Simulation summary

[DFT-PBEsol] Nb2Fe3Co (P63/mmc), at 8 GPa: density of states within about 0.4 eV of the Fermi level = 1.278 states/eV per atom, spin polarisation near the Fermi level = 8.30 %, largest spin moment on one atom = 0.833 μB, magnetocrystalline anisotropy (positive for an easy axis) = 0.018 meV/atom, magnetocrystalline anisotropy per volume (positive for an easy axis) = 0.237 MJ/m³, orbital moment of the most magnetic element = 0.019 μB
[hybrid DFT (HSE06)] AgCu2SbTe4 (I-42m): density of states within about 0.4 eV of the Fermi level = 0.102 states/eV per atom
[DFT-PBEsol] G-phase Al₁₂Mn, aluminum-site thallium (TlAl), with 8.33% thallium: density of states within about 0.4 eV of the Fermi level = 0.324 states/eV per atom
[r2SCAN-L] W₃NbS₃Se₅ (P3m1), +2% equibiaxial strain in (0001), other strain components zero: density of states within about 0.4 eV of the Fermi level = 0.248 states/eV per atom